Task: estimate the r2SCAN meta-GGA result for La2Ag2In (space group Cmmm).
Answer: ρ × λ (worst axis) 23.9 ×10⁻¹⁶ Ω m²

Task: estimate the DFT (PBEsol) result for Ruddlesden–Popper Sr3V2O7 (under 1.5 GPa).
Answer: magnetization M 0.01 μB per atom

Q: What does LAK give for NaBa2Cu3S5 (space group C2/m)?
A: The length of lattice vector a is 16.741 Å, the b lattice parameter is 5.583 Å, the lattice constant c is 10.544 Å and the interaxial angle β is 98.49 deg.

Task: estimate the HSE06 hybrid DFT result for LiDy2NbO6 (space group R3) (remark: 4f levels left out).
Answer: calculated band gap 5.49 eV

Task: estimate the HSE06 + SOC result for YP5 (space group P21/m).
Answer: undoped electrical conductivity over relaxation time along the best-conducting direction at 600 K 0.0059 ×10¹⁸ per Ω m s, undoped electrical conductivity over relaxation time along the best-conducting direction at 900 K 0.11 ×10¹⁸ per Ω m s, intrinsic conductivity per relaxation time σ/τ at 600 K along the second most conductive axis 0.0039 ×10¹⁸ per Ω m s, intrinsic conductivity per relaxation time σ/τ at 900 K along the second most conductive axis 0.067 ×10¹⁸ per Ω m s, undoped σ/τ along the least conducting axis at 600 K 0.0031 ×10¹⁸ per Ω m s and undoped σ/τ along the least conducting axis at 900 K 0.058 ×10¹⁸ per Ω m s

Q: What does r2SCAN meta-GGA give for HfTaSi2As2 (space group P4mm)?
A: The electric field gradient Vzz at Hf is -1.16 ×10²¹ V/m², the asymmetry parameter of the electric field gradient at Hf is 0.00, the modulus of the hafnium nuclear quadrupole coupling e²Qq/h is 94.4 MHz, the highest-frequency Hf NQR line is 20.2 MHz, the electric field gradient Vzz at Ta is -12.6 ×10²¹ V/m² and the asymmetry parameter of the electric field gradient at Ta is 0.00.

Task: estimate the DFT (PBEsol) result for MgZn3Se3Te (space group Amm2) (-1.5% biaxial strain in the (001) plane).
Answer: total energy per atom referenced to zero strain 2.298 meV per atom and average in-plane normal stress (+ tensile, − compressive) -1.011 GPa

Q: What does r2SCAN meta-GGA give for Ta4Nb7 (space group P-1)?
A: The single-crystal elastic constant C44 is 42.4 GPa, the single-crystal elastic constant C55 is 54.1 GPa, the single-crystal elastic constant C66 is 50.8 GPa, the single-crystal elastic constant C14 is -0.3 GPa, the single-crystal elastic constant C15 is 0.9 GPa and the single-crystal elastic constant C16 is 0.4 GPa.